Crystal; Symmetry; System; Method; Remark; Result
Nb12WO33; C2; Ta on W's site; r2SCAN, against HSE06's band edges; -; "donor transition level below the conduction band minimum 2.09 eV; acceptor level above the VBM 1.35 eV; deepest defect level measured from the nearest band edge 1.35 eV"
orthorhombic MoCs2O4; -; H_i; r2SCAN, against HSE06's band edges; -; "donor transition level below the conduction band minimum 1.65 eV; deepest defect level measured from the nearest band edge 1.65 eV; acceptor level above the VBM 4.53 eV; defect formation energy of the +1 hydrogen interstitial at the valence band edge with respect to gaseous H2 -2.46 eV"
NbTaLi2O6; R3; Ti_Ta; r2SCAN, against HSE06's band edges; -; "donor transition level below the conduction band minimum 3.88 eV; acceptor level above the VBM 1.22 eV; deepest defect level measured from the nearest band edge 1.22 eV; defect luminescence band maximum 2.83 eV; classical capture barrier height in the configuration coordinate diagram 1.62 eV"
SrB5C2N2H3; Pc; Be_B; r2SCAN, against HSE06's band edges; -; "donor transition level below the conduction band minimum 1.97 eV; deepest defect level measured from the nearest band edge 1.11 eV; acceptor level above the VBM 1.11 eV"
IrY3O6; R-3; Cd_i; r2SCAN, against HSE06's band edges; -; "donor transition level below the conduction band minimum 2.82 eV; acceptor level above the VBM 1.03 eV; deepest defect level measured from the nearest band edge 1.29 eV"
Ag4Hg4V3O16As; C2; Hg_Ag; r2SCAN, against HSE06's band edges; -; "donor transition level below the conduction band minimum 0.89 eV; acceptor level above the VBM 1.76 eV; deepest defect level measured from the nearest band edge 0.89 eV"
Zn3WN4; Pmn21; Ti on W's site; r2SCAN, against HSE06's band edges; -; "donor transition level below the conduction band minimum 2.86 eV; acceptor level above the VBM 0.98 eV; deepest defect level measured from the nearest band edge 0.98 eV"
InHg2CuSe4; Cm; Li_i; a hydrogen-like model (on r2SCAN+rVV10's band mass); a hydrogen-like estimate; "donor transition level below the conduction band minimum 0.01 eV; deepest defect level measured from the nearest band edge 0.01 eV"
AsS2; P21; Fe_As; r2SCAN+rVV10, against HSE06's band edges; -; "donor transition level below the conduction band minimum 1.92 eV; acceptor level above the VBM 1.35 eV; deepest defect level measured from the nearest band edge 0.70 eV"
SnMgAgKO4; P21/c; Pd_Ag; r2SCAN+rVV10, against HSE06's band edges; -; "donor transition level below the conduction band minimum 1.94 eV; acceptor level above the VBM 2.02 eV; deepest defect level measured from the nearest band edge 0.92 eV; E_peak of the acceptor emission 1.65 eV; classical capture barrier height in the configuration coordinate diagram 2.27 eV"
Ge4Se9; Pca21; Ta_Se; r2SCAN+rVV10, against HSE06's band edges; -; "donor transition level below the conduction band minimum 1.42 eV; acceptor level above the VBM 0.85 eV; deepest defect level measured from the nearest band edge 0.85 eV; defect luminescence band maximum 0.80 eV; classical capture barrier height in the configuration coordinate diagram 0.22 eV"
HfZn2O4; C2/m; Cl_i; r2SCAN, against HSE06's band edges; -; "donor transition level below the conduction band minimum 2.90 eV; acceptor level above the VBM 1.66 eV; deepest defect level measured from the nearest band edge 1.66 eV"
Be4PoTe3; I-42m; H_i; r2SCAN, against HSE06's band edges; -; "donor transition level below the conduction band minimum 1.68 eV; deepest defect level measured from the nearest band edge 0.68 eV; acceptor level above the VBM 0.68 eV; formation energy of interstitial H⁺ with the Fermi level at the valence band maximum 1.48 eV"
ZnCuNaSiS4; I-4; Ni_Cu; r2SCAN, against HSE06's band edges; -; "donor transition level below the conduction band minimum 2.37 eV; acceptor level above the VBM 2.61 eV; deepest defect level measured from the nearest band edge 0.88 eV; E_peak of the acceptor emission 2.07 eV; classical capture barrier height in the configuration coordinate diagram 3.61 eV"
SnCdCu2Se3S; Cm; N_i; r2SCAN, against HSE06's band edges; -; "donor transition level below the conduction band minimum 0.33 eV; deepest defect level measured from the nearest band edge 0.33 eV"
InI; Cmcm; H_i; r2SCAN, against HSE06's band edges; relaxed again to a volume 10% larger than its try's; "donor transition level below the conduction band minimum 0.70 eV; acceptor level above the VBM 1.06 eV; deepest defect level measured from the nearest band edge 0.70 eV; formation energy of interstitial H⁺ with the Fermi level at the valence band maximum 0.79 eV"